MgCdMn2O4 (Pm) | PBEsol | volume of the unit cell: 107.8 Å³ | number of atoms in the cell: 8